Calculated properties

scandium cobalt antimonide (Sc₅Co₂Sb) (No. 140); r²SCAN; Co magnetic moment 0.98 Bohr magnetons
Ta₃Cr₂ intermetallic (No. 139), under biaxial strain of +3.6% in the (001) plane; r²SCAN; out-of-plane strain normal to (001) -3.031 %
LaY2Ru (Cmcm); r²SCAN; La-site Vzz -6.50 ×10²¹ V/m²; La quadrupolar asymmetry parameter ηQ 0.08; abs(CQ) for La 32.4 MHz; highest La NQR frequency 6.93 MHz; Y-site Vzz 2.89 ×10²¹ V/m²; Y quadrupolar asymmetry parameter ηQ 0.32
rubidium strontium osmium oxide (Rb₂SrOs₂O₇) (No. 139); r²SCAN; net spin moment 0.00 μB per atom
scheelite-type SrMoO₄, substitutional F on the O site, Δμ at the growth limit of lowest defect ΔHf; r²SCAN with HSE06 band edges; formation energy E_f of the defect with charge +1 for a Fermi level at the top of the valence band -2.31 eV; formation energy E_f of the defect with charge 0 for a Fermi level at the top of the valence band 1.45 eV
LaCuSb2O7Cl (P4/mmm), at 3 GPa; GGA-PBEsol; net spin moment 0.09 μB per atom
MoPtPd (Imm2); HISS; DOS near EF (about ±0.2 eV) 0.455 states/eV per atom; mean carrier speed at the Fermi energy 6.329 10⁵ m/s
Ta₄CN₃ (No. 187); r²SCAN; bulk elastic modulus 341 GPa